First-principles data

With r2SCAN meta-GGA, we obtain for Ca1 Ge4 O9 (C2) (remark: signs depend on the cell's orientation) a piezoelectric stress coefficient (e34) of -0.43 C/m² and a piezoelectric stress coefficient (e36) of -0.14 C/m².
Calculations on Au2 S1 (Cmcm) with r2SCAN meta-GGA yield a field gradient Vzz (S) of 3.18 ×10²¹ V/m², a field gradient's asymmetry (S) of 0.88, a quadrupole coupling size (S) of 5.33 MHz and a highest NQR line (S) of 2.99 MHz.
With r²SCAN+rVV10, we obtain for vacancy-ordered double perovskite Cs₂SnI₆ a bulk modulus of 14 GPa.
Calculations on Cs1 F5 Zr1 (P4/mmm) with r2SCAN meta-GGA yield a mean Bader basin volume (Cs) of 36.4 Å³, a mean Bader basin volume (Zr) of 9.9 Å³ and a mean Bader basin volume (F) of 17.8 Å³.
Calculations on In substituting for Cd in Be1 Cd3 S4 (P-43m) with HSE06 hybrid DFT (remark: further charges may be stable) yield a transition level above valence band (+1/0) of 2.72 eV and a transition level below conduction band (+1/0) of 0.04 eV.
With r2SCAN meta-GGA, we obtain for Ba1 F1 S1 (C2/m) a mean phonon frequency (Ba) of 99 cm-1, a mean phonon frequency (S) of 201 cm-1 and a mean phonon frequency (F) of 223 cm-1.
With r²SCAN+rVV10, we obtain for LiCr5Te8 (F-43m) a theoretical whole band gap of the insulating spin of 1.53 eV.
Calculations on Ag2 Hf1 O8 P2 (P-3) with r2SCAN meta-GGA yield a field gradient Vzz (P) of -2.80 ×10²¹ V/m² and a field gradient's asymmetry (P) of 0.00.
Calculations on p-type carriers in Ag6 F2 S1 Se1 (P1) with HSE06 + spin-orbit coupling yield a Seebeck coefficient at 900 K (doping 1e+18 per cm³) of 680 μV/K, a Seebeck coefficient at 900 K (doping 1e+19 per cm³) of 485 μV/K, a Seebeck coefficient at 900 K (doping 1e+20 per cm³) of 288 μV/K and a Seebeck coefficient at 900 K (doping 1e+21 per cm³) of 106 μV/K.
With r2SCAN meta-GGA, we obtain for Al1 Mg1 Zn11 (C2/m) a resistivity times mean free path along worst axis of 13.3 ×10⁻¹⁶ Ω m².
With r2SCAN meta-GGA, we obtain for Ba1 Ca2 Mo2 O12 Sr3 (R3m) a mean electronic permittivity of 4.32.
With r²SCAN+rVV10, we obtain for an I4/mmm In(001)/P6₂22 NbSi₂(10-10) junction a work of separation of 1.99 J/m², a shortest distance across of 2.90 Å and a contact potential of 0.34 eV.
With r2SCAN meta-GGA, we obtain for Mo7 Ti1 (R-3m) a plasma frequency of 6.19 eV, a rms Fermi velocity of 7.20 ×10⁵ m/s, a resistivity times mean free path of 10.0 ×10⁻¹⁶ Ω m², a lowest plasma frequency of 6.08 eV, a highest plasma frequency of 6.40 eV and a resistivity times mean free path along best axis of 9.37 ×10⁻¹⁶ Ω m².
With r2SCAN meta-GGA, we obtain for the (100) facet of sodalite-type Mg₄P₆N₁₂S a surface ionization energy of 5.0 eV.
With Stillinger-Weber (force field), we obtain for Cd3 S2 Te3 Zn2 (Imm2) a bulk modulus of 53 GPa.
With dielectric-dependent hybrid r²SCAN, we obtain for C1 Si1 (P63mc (6H)) a theoretical band gap of 3.3 eV.
Calculations on La2 Lu1 O6 Sc1 (P2₁/c) with r2SCAN meta-GGA yield a lowest optical phonon at the zone centre (negative if imaginary) of 81.36 cm⁻¹, a mean electronic relative permittivity of 4.496 and a long-wavelength refractive index (mean over directions) of 2.120.
With r²SCAN+rVV10, we obtain for GaHfSbO6 (Pnc2) a volume of 11 Å³ per atom.
Calculations on a Cmcm ZrSi₂(010)/Pm-3m BaZrO₃(100) junction with r²SCAN+rVV10 yield a shortest distance across of 2.15 Å and an interface dipole of 0.81 eV.
Calculations on La4 N1 Ni2 (C2/m) with r2SCAN meta-GGA yield an elastic constant (C46) of 2.2 GPa.
With r2SCAN meta-GGA, we obtain for ordered Sn₀.₅Ge₀.₅O₂ (P2/c) a lowest optical phonon at the zone centre (negative if imaginary) of 155.2 cm⁻¹, a mean lattice thermal conductivity at 300 K of 21.33 W/(m K) and a mean lattice thermal conductivity at 300 K with a single isotope of each element of 22.00 W/(m K).
Calculations on Ru1 Si1 Sr1 (P4/nmm) with r2SCAN meta-GGA yield a volume of 25 Å³ per atom.
With r²SCAN+rVV10, we obtain for Nb25S48 (Cm) an energy of formation of -1.3 eV per atom.
Calculations on ScSbSe3 (P21/m) (+0.8% biaxial strain in the (001) plane) with HSE06+D3 yield a longest distance from Sc to its first shell of neighbours of 2.824 Å and a strain normal to the (001) plane of -0.671 %.
With r2SCAN meta-GGA, we obtain for Ag9 B1 S6 (P1) an elastic constant (C44) of 14.1 GPa, an elastic constant (C55) of 10.2 GPa, an elastic constant (C66) of 17.7 GPa, an elastic constant (C14) of 1.3 GPa, an elastic constant (C15) of -0.6 GPa and an elastic constant (C16) of 3.6 GPa.
With r2SCAN meta-GGA, we obtain for Fe3 Sn4 (C2/m) a density of 8.00 g/cm³, an energy above competing phases of 117 meV/atom, a cohesive energy of 3.75 eV/atom and a states at Fermi level of 0.48 per eV per atom.
With the RPA on formation and cohesion (on r²SCAN's orbitals), we obtain for Cd1 Sb2 (I4₁22) a cohesive energy by the RPA of 2.19 eV per atom and a formation energy by the RPA of -0.027 eV per atom.
With r2SCAN meta-GGA, we obtain for Sc6CuAg5 (Immm) a states at the Fermi level per eV per atom of its element (Sc 3d) of 0.88, a states at the Fermi level per eV per atom of its element (Cu 3d) of 0.11 and a states at the Fermi level per eV per atom of its element (Ag 4d) of 0.064.
With SOGGA11, we obtain for Al5 Cu4 Ni1 (P4/mmm) a volume of 14 Å³ per atom.
With r2SCAN meta-GGA, we obtain for the (010) facet of low-temperature Li₃AsO₄ a surface energy of 0.5 J/m².
With r2SCAN meta-GGA, we obtain for FeNi3Zn2 (P4/mmm) an energy of formation of -0.2 eV per atom.
With r2SCAN meta-GGA, we obtain for As1 Cu1 Na2 (Cmcm) (T = 300 K) a lattice thermal conductivity within one 100 nm grain (a) of 1.5 W/(m K), a lattice thermal conductivity within one 100 nm grain (b) of 1.5 W/(m K) and a lattice thermal conductivity within one 100 nm grain (c) of 2.4 W/(m K).